## tetragonal Ba$_2$NPtSb (P4/mmm)
r²SCAN+rVV10 results
ω$_p$: 4.29 eV
RMS Fermi velocity: 8.58 ×10⁵ m/s
ρ$_0$ × λ: 23.0 ×10⁻¹⁶ Ω m²
minimum unscreened plasma frequency: 0.77 eV
maximum plasma energy ħω_p: 7.35 eV
resistivity–mean free path product along the best axis: 7.88 ×10⁻¹⁶ Ω m²